| Crystal | Symmetry | Method | Remark | Result |
|---|---|---|---|---|
| Ga2O3 | R-3 | SevenNet-0 (machine-learned potential) | - | volume of the conventional unit cell (hexagonal axes, Z = 6) 316.4 Å³ |
| InW3 | Fm-3m | PBE | - | volume of the conventional unit cell (16 atoms) 274.2 Å³; volume per atom 17.14 Å³ |
| AlNbAs2Cl2 | P2/m | r2SCAN+D3(BJ) | - | volume of the conventional unit cell 124.3 Å³; number of formula units Z 1 |
| Mg5Ni5Sb | P3m1 | r2SCAN | - | volume of the conventional unit cell (11 atoms) 164.4 Å³ |
| hexagonal GaP | - | PET-OMAD-S (machine-learned potential) | - | volume of the conventional unit cell 80.43 Å³; number of atoms in the cell 4; volume per atom 20.11 Å³ |
| tetragonal CHN | I4mm | r2SCAN+D3(BJ) | - | volume of the conventional unit cell 74.96 Å³; number of formula units Z 2 |
| CdAs4 | P21/c | r2SCAN+rVV10 | - | volume of the conventional unit cell 241.1 Å³; number of atoms in the cell 10 |
| YSc4N5 | I4/m | PET-MAD-S 1.6+D3(BJ) (machine-learned potential) | - | volume of the conventional unit cell 236.7 Å³; number of atoms in the cell 20 |
| ScNiLiAl | Imm2 | vdW-DF2 | - | volume of the conventional unit cell (Z = 2) 122.5 Å³ |
| InGaAlP3 | P3m1 | PBE | - | volume of the conventional unit cell 135.9 Å³; number of atoms in the cell 6 |
| Lu2SiBr2 | P-3m1 | r2SCAN+D4 | - | volume of the conventional unit cell (5 atoms) 136.4 Å³; volume per atom 27.29 Å³ |
| PtBi | Pm-3m | optB88-vdW | - | volume of the conventional unit cell (Z = 1) 45.30 Å³ |
| TaVN2 | Amm2 | r2SCAN | - | volume of the conventional unit cell 156.4 Å³; number of atoms in the cell 16; volume per atom 9.778 Å³ |
| MnFeCo3Ni3 | P4mm | PET-OMat-S (machine-learned potential) | - | volume of the conventional unit cell 88.70 Å³; number of formula units Z 1 |
| Y4PtNi3 | I4/mmm | HSE06 | - | volume of the conventional unit cell (Z = 4) 632.4 Å³ |
| KInNb2B4O12 | Pc | r2SCAN | - | volume of the conventional unit cell (40 atoms) 541.2 Å³ |
| K2PbTe3O12 | R-3m | r2SCAN | - | volume of the conventional unit cell (hexagonal axes, Z = 3) 814.3 Å³ |
| Y4SiCSb | Cmcm | r2SCAN | - | volume of the conventional unit cell (Z = 4) 690.5 Å³ |
| HfZr3C3N | R3m | PBEsol | - | volume of the conventional unit cell (hexagonal axes, 24 atoms) 297.4 Å³; volume per atom 12.39 Å³ |
| Cd4SeSPo2 | Ama2 | r2SCAN | - | volume of the conventional unit cell 1034 Å³; number of formula units Z 4 |
| BaFeF4 | Cmc21 | RPBE | - | volume of the conventional unit cell (24 atoms) 405.8 Å³ |
| NbAl3 | P4/mmm | LDA | - | volume of the conventional unit cell 63.96 Å³; number of formula units Z 1 |
| Ga2AlP2Sb | I-4m2 | PET-OMAD-S (machine-learned potential) | - | volume of the conventional unit cell (Z = 2) 273.0 Å³; volume per atom 22.75 Å³ |
| Ba2OsBiO6 | R-3 | r2SCAN | not the ground state | volume of the conventional unit cell (hexagonal axes, Z = 3) 461.7 Å³; volume per atom 15.39 Å³ |